AgCuPS4 (I-4)
functional: DFT (PBEsol)
cell volume: 291.6 Å³
number of atoms in the cell: 14